Computed values

Task: estimate the r2SCAN and HSE06 result for Ag2CuMgF6 [P21/c].
Answer: strongest infrared line 513 cm-1, strongest infrared line's intensity 329 km/mol, total infrared intensity 2265 km/mol and highest polar longitudinal frequency 581 cm-1

Q: What does DFT (r2SCAN) give for alpha-Zn3V2O8?
A: The strongest infrared line is 805 cm-1, the strongest infrared line's intensity is 2313 km/mol, the total infrared intensity is 10831 km/mol and the highest polar longitudinal frequency is 929 cm-1.

Q: What does r2SCAN+U and PBEsol+U give for La5Mo4O16 [P1]?
A: The strongest infrared line is 574 cm-1, the strongest infrared line's intensity is 1667 km/mol, the total infrared intensity is 28318 km/mol and the highest polar longitudinal frequency is 755 cm-1.

Task: estimate the PBEsol+U result for SrNi4O8 [R-3m].
Answer: strongest infrared line 541 cm-1, strongest infrared line's intensity 2523 km/mol, total infrared intensity 6510 km/mol and highest polar longitudinal frequency 658 cm-1

Task: estimate the r2SCAN+rVV10 and r2SCAN result for Ag2ScGaSe4 [I-4].
Answer: strongest infrared line 274 cm-1, strongest infrared line's intensity 577 km/mol, total infrared intensity 1614 km/mol and highest polar longitudinal frequency 308 cm-1

Task: estimate the DFT (r2SCAN) result for ZrTeO5 [C2/c].
Answer: strongest infrared line 743 cm-1, strongest infrared line's intensity 2490 km/mol, total infrared intensity 8407 km/mol and highest polar longitudinal frequency 967 cm-1

Task: estimate the DFT (r2SCAN) result for LaF3 [Pmmn].
Answer: strongest infrared line 173 cm-1, strongest infrared line's intensity 459 km/mol, total infrared intensity 1308 km/mol and highest polar longitudinal frequency 477 cm-1

Task: estimate the r2SCAN and HSE06 result for CaHfIrO6 [P-31c].
Answer: strongest infrared line 422 cm-1, strongest infrared line's intensity 4802 km/mol, total infrared intensity 10465 km/mol and highest polar longitudinal frequency 717 cm-1

Q: What does r2SCAN+rVV10 and r2SCAN give for BaLaAgTe2Se [Cmcm]?
A: The strongest infrared line is 114 cm-1, the strongest infrared line's intensity is 251 km/mol, the total infrared intensity is 1053 km/mol and the highest polar longitudinal frequency is 179 cm-1.

Task: estimate the r2SCAN+rVV10 and r2SCAN result for Rb-struvite (RbMgPO4·6H2O).
Answer: strongest infrared line 3185 cm-1, strongest infrared line's intensity 4082 km/mol, total infrared intensity 33788 km/mol and highest polar longitudinal frequency 3550 cm-1

Task: estimate the r2SCAN and HSE06 result for Cu2Mg3(PO4)3 [C2/c].
Answer: strongest infrared line 1070 cm-1, strongest infrared line's intensity 2068 km/mol, total infrared intensity 12911 km/mol and highest polar longitudinal frequency 1168 cm-1

Task: estimate the r2SCAN+U and HSE06 result for Mg2MnF6 [P-31m].
Answer: strongest infrared line 426 cm-1, strongest infrared line's intensity 1189 km/mol, total infrared intensity 2366 km/mol and highest polar longitudinal frequency 594 cm-1

Q: What does DFT (r2SCAN) give for KCd4P3 [R-3m]?
A: The strongest infrared line is 148 cm-1, the strongest infrared line's intensity is 2049 km/mol, the total infrared intensity is 3914 km/mol and the highest polar longitudinal frequency is 295 cm-1.

Q: What does r2SCAN+rVV10 and r2SCAN give for alpha-NaFeO2-type KBiSe2?
A: The strongest infrared line is 62 cm-1, the strongest infrared line's intensity is 592 km/mol, the total infrared intensity is 1226 km/mol and the highest polar longitudinal frequency is 194 cm-1.

Task: estimate the DFT (r2SCAN) result for BaSr5O6 [C2/m].
Answer: strongest infrared line 178 cm-1, strongest infrared line's intensity 1898 km/mol, total infrared intensity 7827 km/mol and highest polar longitudinal frequency 463 cm-1

When ZrO2 (fluorite, Fm-3m) is measured, the zone-centre LO phonon is 680 cm⁻¹.
Task: estimate the DFT (r2SCAN) result for monoclinic ZrO2.
Answer: strongest infrared line 310 cm-1, strongest infrared line's intensity 812 km/mol, total infrared intensity 3784 km/mol and highest polar longitudinal frequency 806 cm-1